DFT results

Formula; Space group; Case; Theory; Remark; Result
LaPt4Zn; Cmmm; -; LDA (VWN); -; DOS near E_F (about ±0.2 eV) 0.422 states/eV per atom
ZrSnTe3; Pnma, orthorhombic; -; r2SCAN+rVV10; -; "energy above the ground-state hull 22 meV atom⁻¹; cohesion energy 4.12 eV/atom; ρ_calc 5.96 g/cm3; formation energy per atom including spin-orbit coupling -0.716 eV/atom"
K3Ta2BiO9; P-3m1, trigonal; +2.25% (0001) biaxial strain; HSE06; -; "lattice parameter a 5.831 Å; c-axis lattice parameter 6.877 Å; ρ_calc 6.824 g/cm3; ⟨d_NN⟩ 2.174 Å; minimum distance from O to its nearest neighbors 1.993 Å; longest center-to-vertex distance in the O coordination polyhedron 2.099 Å"
ScMnSn2; Pbam, orthorhombic; -; r2SCAN; -; formation energy -0.39 eV/atom
beta-Cu2V2O7; -; temperature: 300 K; r2SCAN; -; median phonon group velocity (heat-carrying modes) 2.4 km s⁻¹
wurtzite ZnO; P63mc; Li on Zn's site next to Na on Zn's site; HSE06; "Li_Zn probably holds its hole too weakly here; a level of Na_Zn may be missing"; binding energy for (Li_Zn–Na_Zn)′′ formed from Li_Zn′ + Na_Zn′ (positive if bound) -0.53 eV
WSeS; P-3m1, trigonal; niobium-for-tungsten substitution (Nb_W); r2SCAN+rVV10 with HSE06 band edges; -; "acceptor level (0/-) above E_v 0.10 eV; acceptor level (0/-) below E_c 1.29 eV"
La5Al2Sn; I4/mcm, tetragonal; 119Sn Mössbauer spectrum; r2SCAN; -; "isomer shift (IS) at the Sn site relative to CaSnO3 or SnO2 1.81 mm/s; ΔE_Q(Sn) 0.38 mm/s; principal EFG component V_zz at the Sn site -4.53 ×10²¹ V/m²; EFG asymmetry parameter η at the Sn site 0.00"
pyrochlore Y2Ge2O7; -; antisite yttrium on the germanium sublattice (Y_Ge), Δμ at the growth limit of lowest defect ΔH_f; r2SCAN with HSE06 band edges; further charges may be stable; ΔH_f (E_F = E_VBM + E_g/2) 1.82 eV
AlVO4; Cmcm, orthorhombic; -; r2SCAN; -; "magnitude of e²qQ/h at the V site 2.87 MHz; highest V NQR frequency 0.616 MHz"
(1 0 0) BaAgSeF surface; P4/nmm, tetragonal; BaAgSeF-terminated, with BaAgSeF beneath, from the bulk band edges; r2SCAN; -; conduction band minimum below the vacuum level 2.41 eV
Mg2HfS4; P4122, tetragonal; -; r2SCAN; -; "in-plane (ab) hole effective mass 1.5 m₀; hole mass parallel to the c-axis 1.5 m₀"
Ga5AlSn; P4/mmm, tetragonal; -; r2SCAN; -; "unscreened Drude ħω_p 8.72 eV; lowest principal unscreened plasma frequency 8.26 eV; lowest plasmon energy 13.80 eV; LSPR quality factor −ε′/ε″ (λ = 633 nm) 2.3; solar energy absorption of an opaque layer 12 %; T_lum (film thickness 10 nm) 10 %"
Zn(H2PO2)2; Pmma, orthorhombic; -; r2SCAN+rVV10 and r2SCAN; -; mean longitudinal optical phonon energy 50 meV
β-AlInxGa1−xO3 (x = 0.25)/β-Ga2O3 heterojunction, (001) orientation, at the in-plane lattice constant of β-Ga2O3; -; -; a dielectric-dependent hybrid + SOC; -; "conduction band offset of β-Ga2O3 with respect to β-AlIn0.25Ga0.75O3 -0.528 eV; calculated band gap E_g of β-AlIn0.25Ga0.75O3 5.706 eV; calculated band gap E_g of β-Ga2O3 5.041 eV"
Mg2AgZn; P4/mmm, tetragonal; -; r2SCAN; -; "lightness in the CIE L*a*b* color space 94; color coordinate a* 1; yellowness (b*) 1; chroma C* 2"